Simulation summary

1. tricalcium tungstate [P2₁/c, monoclinic], biaxially strained by -1.2% in the (100) plane: DFT-LDA theoretical smallest direct gap 3.387 eV